Computed values

PdGeO$_{4}$ in C2/m, arsenic incorporated on the germanium sublattice by r2SCAN+rVV10 with HSE06 band edges (remark: further charges may be stable) -> unpaired electron count at charge +1 0.00, unpaired electron count at charge 0 1
Y$_{2}$TeSe$_{2}$ in Immm, selenium on the tellurium site by r2SCAN+rVV10 with HSE06 band edges -> unpaired electron count at charge +1 1, unpaired electron count at charge 0 0.00
gamma-orthorhombic elemental boron, single vacancy, on the 4g position, fractional coordinates 0.33, 0.98, 0 by r2SCAN with HSE06 band edges -> unpaired electron count at charge +1 0.00, unpaired electron count at charge 0 1, unpaired electron count at charge -1 0.00
Cu$_{2}$SrGeSe$_{4}$ in Ama2, cobalt incorporated on the copper sublattice by r2SCAN with HSE06 band edges (remark: further charges may be stable) -> unpaired electron count at charge +1 3, unpaired electron count at charge 0 2
In$_{2}$CaF$_{8}$ in C2/m, vacant fluorine site, on the 4i (0.19, 0, 0.81) site by r2SCAN with HSE06 band edges -> unpaired electron count at charge +1 0.00, unpaired electron count at charge 0 1, unpaired electron count at charge -1 0.00
Pb(OH)I in Pnma, Pb vacancy by r2SCAN with HSE06 band edges -> unpaired electron count at charge +2 0.00, unpaired electron count at charge 0 0.00, unpaired electron count at charge -1 1, unpaired electron count at charge -2 0.00
C$_{17}$H$_{16}$N$_{2}$ in P$\bar{1}$, vacant hydrogen site, on the 2i (0.44, 0.54, 0.37) site by r2SCAN+rVV10 with HSE06 band edges -> unpaired electron count at charge +1 0.00, unpaired electron count at charge 0 1
BiCa$_{2}$F in P2$_{1}$/c, oxygen incorporated on the bismuth sublattice by r2SCAN+rVV10 with HSE06 band edges -> unpaired electron count at charge +1 0.00, unpaired electron count at charge 0 1, unpaired electron count at charge -1 0.00
MgNa$_{2}$Si$_{5}$O$_{12}$ clinopyroxene, vacant sodium site, site multiplicity 2, Wyckoff letter e, coordinates 0 0.05 0.25 by r2SCAN with HSE06 band edges (remark: further charges may be stable) -> unpaired electron count at charge 0 1, unpaired electron count at charge -1 0.00
Cu2ZnSiTe3S in Cm, Si vacancy by r2SCAN with HSE06 band edges -> unpaired electron count at charge +2 0.00, unpaired electron count at charge +1 1, unpaired electron count at charge 0 0.00, unpaired electron count at charge -1 1, unpaired electron count at charge -3 1, unpaired electron count at charge -4 0.00
In2S3 in R-3c, Mg on In's site by r2SCAN with HSE06 band edges -> unpaired electron count at charge 0 1, unpaired electron count at charge -1 0.00
α-arsenic(III) telluride, germanium incorporated on the arsenic sublattice, on the 4i (0.29, 0, 0.86) site by r2SCAN+rVV10 with HSE06 band edges (remark: further charges may be stable) -> unpaired electron count at charge 0 1, unpaired electron count at charge -1 0.00
elemental silicon (Si), interstitial arsenic by r2SCAN with HSE06 band edges -> unpaired electron count at charge +1 0.00, unpaired electron count at charge 0 1, unpaired electron count at charge -1 0.00
tetragonal BaTiO3 in P4mm, W on Ti's site by r2SCAN with HSE06 band edges (remark: further charges may be stable; By its imaginary polar vibration the perfect crystal would distort at 0 K, and these numbers are for the undistorted form) -> unpaired electron count at charge +2 0.00, unpaired electron count at charge +1 1
Ba5Si2N6 in P212121, N vacancy, site 4a at 0.16 0.74 0.71 by r2SCAN with HSE06 band edges (remark: further charges may be stable) -> unpaired electron count at charge +3 0.00, unpaired electron count at charge +2 1, unpaired electron count at charge +1 0.00
Na$_{2}$LiN$_{3}$H$_{6}$ in P4$_{2}$/m, carbon incorporated on the nitrogen sublattice, Wyckoff site 8k, x = 0.2, y = 0.72, z = 0.34 by r2SCAN with HSE06 band edges -> unpaired electron count at charge +1 0.00, unpaired electron count at charge 0 1, unpaired electron count at charge -1 0.00